Calculated properties

Formula, Symmetry, Functional, Remark, Result
AlLuO₃, #11, HSE06, -, volume of the conventional unit cell 129.5 Å³; number of atoms in the cell 10
AlGaP₂, #160, GFN1-xTB (tight binding), -, unit cell volume (hexagonal axes) 276.2 Å³; number of formula units Z 3
CoSr₃N₃, #176, r2SCAN, -, unit cell volume 264.7 Å³; number of formula units Z 2; volume per atom 18.91 Å³
AgHfF₆, #225, r²SCAN-L, -, unit cell volume 590.6 Å³; number of formula units Z 4; volume per atom 18.46 Å³
HfAg₃LiS₄, #215, HSE06, -, conventional cell volume 221.3 Å³; number of atoms in the cell 9
PtRu₂, #194, OFR2, -, cell volume V 84.08 Å³; number of atoms in the cell 6
PbFCl-type SrFI, -, SevenNet-0 (machine-learned potential), doubtful: it relaxed to a cell whose proportions differ from the given one's by over 8%, conventional cell volume 179.1 Å³; number of formula units Z 2
CsCl₃, #166, r2SCAN, -, cell volume V (hexagonal axes) 388.0 Å³; number of atoms in the cell 12